Simulation summary

Crystal & Space group & Case & Method & Result \\
\hline
AlZn$_3$ & R$\bar{3}$m & (11$\bar{2}$0) surface plane, 4.2 Å thick layer & PBEsol & surface energy 1.02 J/m² \\
ordered PbS$_{0.5}$Se$_{0.25}$Te$_{0.25}$ & P3m1 & - & HSE06 & computed smallest direct gap 1.274 eV \\
CdAg$_2$SiSe$_2$S$_2$ & C2 & F at the S position (F$_{\mathrm{S}}$) & DD-RSH-CAM & transition level above valence band (+1/-1) 1.72 eV; transition level below conduction band (+1/-1) 0.44 eV \\
L12 PdAu3 & Pm-3m & - & r²SCAN & field gradient Vzz (Pd) 0.00 ×10²¹ V/m² \\